Simulation summary

HSE06@PBE run on GaAl2P2As (Cm) finished: computed minimum direct band gap = 2.310 eV